DFT results

| Crystal | Symmetry | Theory | States at the Fermi level per eV per atom of its element (V 3d) | States at the Fermi level per eV per atom of its element (Cr 3d) | States at the Fermi level per eV per atom of its element (Ir 5d) |
|---|---|---|---|---|---|
| VCr2Ir5 | Immm | DFT-r2SCAN | 0.99 | 0.73 | 0.49 |